Computed values

According to r2SCAN+rVV10 with HSE06 band edges, a S-for-O substitution in C6H4Ag2N2O5 in P2_1/c (site 4e at 0.27 0.04 0.38, in equilibrium with the phases into which the crystal would decompose) has a formation energy at the VBM for charge state 0 of 0.70 eV.
According to r2SCAN with HSE06 band edges, a Te-for-As substitution in MgAs4 in P4_12_12 (site 8b at 0.02 0.9 0.13, in the growth that favours it most) (remark: further charges may be stable) has a formation energy at the VBM for charge state +1 of 0.30 eV and a formation energy at the VBM for charge state 0 of 1.57 eV.
At the r2SCAN with HSE06 band edges level, H at an interstitial site in Cd2Na3AsO6 in C2/m (in the growth that favours it most) (remark: further charges may be stable) shows a formation energy at the VBM for charge state +1 of -1.09 eV and a formation energy at the VBM for charge state -1 of 4.26 eV.
At the r2SCAN+rVV10 with HSE06 band edges level, a La-for-Ba substitution in Ga2BaSe4 in Cccm (in the growth that favours it most) (remark: further charges may be stable) shows a formation energy at the VBM for charge state +1 of -1.45 eV.
According to r2SCAN with HSE06 band edges, a Sc antisite on the Ga site in GaScMgO4 in Imma (in the growth that favours it most) has a formation energy at the VBM for charge state 0 of 0.29 eV.
According to r2SCAN with HSE06 band edges, a Pb-for-Si substitution in alpha-quartz SiO2 in P3_221 (in the growth that favours it most) has a formation energy at the VBM for charge state +1 of 1.70 eV, a formation energy at the VBM for charge state 0 of 2.92 eV, a formation energy at the VBM for charge state -1 of 7.54 eV and a formation energy at the VBM for charge state -2 of 12.73 eV.
At the r2SCAN+rVV10 with HSE06 band edges level, an As-for-Ge substitution in cristobalite-like GeSe2 in I-42d (in the growth that favours it most) shows a formation energy at the VBM for charge state +1 of -0.07 eV, a formation energy at the VBM for charge state 0 of 0.94 eV and a formation energy at the VBM for charge state -1 of 2.06 eV.
At the r2SCAN with HSE06 band edges level, a Sc-site vacancy in ScGeSbO6 in P4_2nm (in the growth that favours it most) shows a formation energy at the VBM for charge state +1 of 5.20 eV, a formation energy at the VBM for charge state 0 of 6.32 eV, a formation energy at the VBM for charge state -2 of 8.67 eV and a formation energy at the VBM for charge state -3 of 10.39 eV.
According to r2SCAN with HSE06 band edges, C on O's site in NaTa3O8 in Ibam (site 16k at 0.19 0.36 0.3, in the growth that favours it most) (remark: further charges may be stable) has a formation energy at the VBM for charge state +4 of -7.31 eV, a formation energy at the VBM for charge state +3 of -4.33 eV, a formation energy at the VBM for charge state +2 of -1.73 eV, a formation energy at the VBM for charge state +1 of 1.32 eV, a formation energy at the VBM for charge state 0 of 4.16 eV and a formation energy at the VBM for charge state -1 of 7.62 eV.
At the r2SCAN+rVV10 with HSE06 band edges level, a La-for-Ba substitution in Al2CaBa2As4 in C2/m (in the growth that favours it most) shows a formation energy at the VBM for charge state +1 of 0.06 eV and a formation energy at the VBM for charge state 0 of 0.88 eV.
At the r2SCAN with HSE06 band edges level, an O-for-P substitution in SnBeAsP in I2_12_12_1 (in the growth that favours it most) (remark: further charges may be stable) shows a formation energy at the VBM for charge state +1 of 3.45 eV, a formation energy at the VBM for charge state 0 of 3.63 eV, a formation energy at the VBM for charge state -1 of 3.75 eV, a formation energy at the VBM for charge state -2 of 4.96 eV and a formation energy at the VBM for charge state -3 of 6.46 eV.
According to r2SCAN+rVV10 with HSE06 band edges, the Au self-interstitial in Au2SrS2 in I4_1/amd (in the growth that favours it most) has a formation energy at the VBM for charge state -3 of 8.30 eV.
At the r2SCAN with HSE06 band edges level, a N-site vacancy in Ba2NH in R-3m (in the growth that favours it most) (remark: further charges may be stable) shows a formation energy at the VBM for charge state +3 of -2.96 eV, a formation energy at the VBM for charge state +2 of -2.53 eV and a formation energy at the VBM for charge state +1 of -1.08 eV.
At the r2SCAN with HSE06 band edges level, the Mg self-interstitial in dolomite (CaMgC2O6) (in the growth that favours it most) (remark: further charges may be stable) shows a formation energy at the VBM for charge state +2 of -2.38 eV, a formation energy at the VBM for charge state +1 of 1.16 eV and a formation energy at the VBM for charge state 0 of 5.82 eV.
At the r2SCAN+rVV10 with HSE06 band edges level, Sc vacancy in Sr3ScP3 in P21/c (in the growth that favours it most) shows a formation energy at the VBM for charge state -3 of 7.05 eV.
According to r2SCAN with HSE06 band edges, S on N's site in Rb2Pt(CN)4 in Imma (site 8g at 0.25 0.53 0.25, in equilibrium with the phases into which the crystal would decompose) has a formation energy at the VBM for charge state +1 of 1.50 eV, a formation energy at the VBM for charge state 0 of 3.51 eV and a formation energy at the VBM for charge state -1 of 7.01 eV.
At the r2SCAN+rVV10 with HSE06 band edges level, a Hg antisite on the Cs site in HgLiCsTe2 in I-4m2 (in the growth that favours it most) (remark: further charges may be stable) shows a formation energy at the VBM for charge state +1 of 0.67 eV and a formation energy at the VBM for charge state -1 of 1.34 eV.
According to r2SCAN with HSE06 band edges, a Mg-for-Al substitution in chalcopyrite AlGaP2 (in the growth that favours it most) has a formation energy at the VBM for charge state 0 of 1.69 eV and a formation energy at the VBM for charge state -1 of 1.77 eV.
At the r2SCAN+rVV10 with HSE06 band edges level, a P antisite on the Sb site in ZnSr2SbP in P2_1/m (in the growth that favours it most) shows a formation energy at the VBM for charge state 0 of 0.48 eV.
According to r2SCAN with HSE06 band edges, a Si-for-B substitution in BaHfB2O6 in R-3c (in the growth that favours it most) has a formation energy at the VBM for charge state +1 of -1.66 eV, a formation energy at the VBM for charge state 0 of 2.04 eV and a formation energy at the VBM for charge state -1 of 6.20 eV.
According to r2SCAN with HSE06 band edges, the S self-interstitial in Ga2CaS4 in Fddd (in the growth that favours it most) has a formation energy at the VBM for charge state +2 of -0.53 eV, a formation energy at the VBM for charge state +1 of 0.48 eV, a formation energy at the VBM for charge state 0 of 1.09 eV, a formation energy at the VBM for charge state -1 of 3.93 eV and a formation energy at the VBM for charge state -2 of 5.71 eV.
At the r2SCAN+rVV10 with HSE06 band edges level, a F-for-Se substitution in Te2Se in P6_3mc (in the growth that favours it most) (remark: further charges may be stable) shows a formation energy at the VBM for charge state +1 of 0.07 eV and a formation energy at the VBM for charge state -1 of 1.61 eV.
At the r2SCAN with HSE06 band edges level, the Ge self-interstitial in Ca2Ge in Fm-3m (in the growth that favours it most) (remark: further charges may be stable) shows a formation energy at the VBM for charge state +2 of 0.11 eV, a formation energy at the VBM for charge state +1 of 0.72 eV and a formation energy at the VBM for charge state 0 of 1.59 eV.
At the r2SCAN with HSE06 band edges level, Tb vacancy in TbPtSb in F-43m (in the growth that favours it most) shows a formation energy at the VBM for charge state 0 of 2.35 eV, a formation energy at the VBM for charge state -1 of 2.36 eV, a formation energy at the VBM for charge state -2 of 2.41 eV and a formation energy at the VBM for charge state -3 of 2.52 eV.
According to r2SCAN with HSE06 band edges, a Mg-for-In substitution in Ga7InN8 in Cm (in equilibrium with the phases into which the crystal would decompose) has a formation energy at the VBM for charge state 0 of 1.53 eV and a formation energy at the VBM for charge state -1 of 1.65 eV.
At the r2SCAN+rVV10 with HSE06 band edges level, a N-for-Se substitution in α-SnSe (in the growth that favours it most) shows a formation energy at the VBM for charge state +1 of 3.36 eV, a formation energy at the VBM for charge state 0 of 2.63 eV and a formation energy at the VBM for charge state -1 of 2.64 eV.
At the r2SCAN+rVV10 with HSE06 band edges level, a N-for-Te substitution in SnCdCu2Te2S2 in Fmm2 (in the growth that favours it most) shows a formation energy at the VBM for charge state 0 of 2.96 eV and a formation energy at the VBM for charge state -1 of 2.99 eV.
According to r2SCAN+rVV10 with HSE06 band edges, a C-for-Ge substitution in α-GeTe in R3m (in the growth that favours it most) has a formation energy at the VBM for charge state +2 of 4.69 eV, a formation energy at the VBM for charge state +1 of 4.17 eV and a formation energy at the VBM for charge state -1 of 4.77 eV.
According to r2SCAN with HSE06 band edges, a Se antisite on the O site in La4Si2O7Se3 in I4_1/amd (site 8e at 0 0.25 0.14, in the growth that favours it most) has a formation energy at the VBM for charge state 0 of 1.67 eV, a formation energy at the VBM for charge state -1 of 5.22 eV and a formation energy at the VBM for charge state -2 of 7.87 eV.
At the r2SCAN with HSE06 band edges level, a P-for-As substitution in CdSb-type ZnAs (in the growth that favours it most) shows a formation energy at the VBM for charge state 0 of 0.15 eV.
At the r2SCAN with HSE06 band edges level, a Hf antisite on the Cu site in HfCu2Te2Se in C2/m (site 4i at 0.05 0 0.16, in the growth that favours it most) shows a formation energy at the VBM for charge state +3 of 2.64 eV, a formation energy at the VBM for charge state +2 of 2.48 eV, a formation energy at the VBM for charge state +1 of 2.60 eV, a formation energy at the VBM for charge state 0 of 3.23 eV, a formation energy at the VBM for charge state -1 of 4.24 eV and a formation energy at the VBM for charge state -2 of 5.38 eV.
According to r2SCAN+rVV10 with HSE06 band edges, the F self-interstitial in SnB2O3F2 in P31m (in the growth that favours it most) has a formation energy at the VBM for charge state +1 of 0.03 eV, a formation energy at the VBM for charge state 0 of 2.18 eV and a formation energy at the VBM for charge state -1 of 4.02 eV.